r2SCAN+U predicts that Br8KPu2 (P-1, No. 2) has a centre of gravity of the occupied Br 4p states with respect to the Fermi energy of -2.08 eV.